Computed values

formula; space group; system; method; remark; enthalpy of formation [eV/atom]; experimental value
MgGaAlTe2Se2; C2, no. 5; -; r²SCAN+rVV10; -; -0.82; -
MgZnGeO4; Cmc21; -; r²SCAN+D3(BJ); doubtful: it includes the strain energy of another functional's geometry; -2.09; -
SrCdS2O8; R-3, no. 148; -; DFT (PBEsol); -; -1.89; -
LaGeBi2; P4/mmm, no. 123; -; DFT (PBEsol); -; -0.51; -
Ca3YPt4; I4/mmm; -; HSE06 hybrid DFT; -; -1.02; -
TaSe4; P4/mcc, no. 124; -; r2SCAN meta-GGA; -; -0.55; -
cerium hexaboride; Pm-3m, no. 221; -; vdW-DF2; -; -0.54; formation enthalpy -351.46 kJ/mol (298 K)
Chevrel LiMo6S8; -; -; r2SCAN meta-GGA; -; -0.88; -
ThCd2Pb; P4/mmm; -; r2SCAN meta-GGA; -; -0.27; -
Sc3Pd2Cu; P-3m1, no. 164; -; r2SCAN meta-GGA; -; -0.69; -
GaAl3AsSb3; P3m1, no. 156; -; HSE06 hybrid DFT; -; -0.30; -
CaMgZnSi2; I-4m2, no. 119; -; SCAN; doubtful: it includes the strain energy of another functional's geometry; -0.30; -
Bi2InO2SeSCl; I4mm, no. 107; -; r²SCAN+rVV10; -; -1.11; -
BaHgSe2; Pmc2_1, no. 26; -; r2SCAN meta-GGA; -; -1.37; -
Sr4SnS5; R-3m, no. 166; -; r2SCAN meta-GGA; -; -2.05; -
CaRh3Sn6; Cmcm, no. 63; -; r2SCAN meta-GGA; -; -0.48; -
AlGaTe2; Cm, no. 8; -; rVV10; -; -0.37; -
PaNiRh2; P4/mmm, no. 123; -; r2SCAN meta-GGA; -; -0.81; -
Fe3Ir5; P2/m, no. 10; -; MACE-MPA-0 (machine-learned potential); -; -0.04; -
Hf2FeIr3; Cmmm; -; TM; doubtful: it includes the strain energy of another functional's geometry; -0.70; -
Fe2Co2Al3Si; P4/mmm; P4/mmm order with 8% unlike pairs; N12; doubtful: it includes the strain energy of another functional's geometry; -0.67; -
K5PtAgO2; P4/mmm, no. 123; -; HSE06 hybrid DFT; doubtful: it includes the strain energy of another functional's geometry; -0.67; -
Na8Li(CN2)3(N3)3; P4/mmm, no. 123; -; r2SCAN meta-GGA; -; -0.36; -
Pd2InF7; C2/c; -; r2SCAN meta-GGA; -; -1.90; -